Task: estimate the HSE06 result for Ru2Si (Fm-3m) (at 12 GPa).
Answer: lowest zone-center optical phonon frequency (negative if imaginary) 183.2 cm⁻¹

Q: What does MACE-MPA-0 (machine-learned potential) give for AlB2-type CrB₂ ([11̄00]–[112̄0] shear strain: +2.25%)?
A: The lowest zone-center optical phonon frequency (negative if imaginary) is 373.7 cm⁻¹.

Q: What does r2SCAN+rVV10 give for ZrSeTe (C2/m) (-0.8% uniaxial strain along [100])?
A: The lowest zone-center optical phonon frequency (negative if imaginary) is 65.04 cm⁻¹.

Q: What does HSE06 give for Ti4MgC2P (P-6m2)?
A: The lowest zone-center optical phonon frequency (negative if imaginary) is 109.3 cm⁻¹.

Task: estimate the PBEsol result for hexagonal LiSnN (#186).
Answer: lowest zone-center optical phonon frequency (negative if imaginary) 28.06 cm⁻¹, average κ_L at 300 K 6.549 W/mK, phonon thermal conductivity κ_ph in the plane normal to c at 300 K 8.261 W/mK, κ_ph ∥ c at 300 K 3.124 W/mK and κ_l,avg (300 K, no isotope scattering) 6.655 W/mK

Task: estimate the SevenNet-0 (machine-learned potential) result for tetragonal Sc₄HfTiCo₆ (#139).
Answer: lowest zone-center optical phonon frequency (negative if imaginary) 18.99 cm⁻¹

Task: estimate the r2SCAN result for tetragonal SrPdAl₃ (#107) ([001]–[110] shear strain: +2.25%).
Answer: lowest zone-center optical phonon frequency (negative if imaginary) 105.5 cm⁻¹

Task: estimate the r2SCAN result for trigonal HgSnSe (#156).
Answer: lowest zone-center optical phonon frequency (negative if imaginary) 58.16 cm⁻¹